Computed values

Formula, Symmetry, Functional, ΔHf [eV/atom]
Nb1 Sn4 Ta1, I4/mcm, r2SCAN meta-GGA, 0.02
Au1 Cu1 Sr2, Amm2, r2SCAN meta-GGA, -0.44
NbPdS3, Pm, r2SCAN+rVV10, -0.91
Be1 Ge1 Na2 O4, I-4, r2SCAN meta-GGA, -2.20
Na1 P2 S6 Sm1, P21/c, rev-vdW-DF2, -0.98
Hf6 In1 Sn1, Pm-3, r2SCAN meta-GGA, -0.19
Cu1 Fe1 Sc4, P4/mmm, r2SCAN meta-GGA, -0.05
Y7CuIr16O48, P31m, r2SCAN meta-GGA, -1.53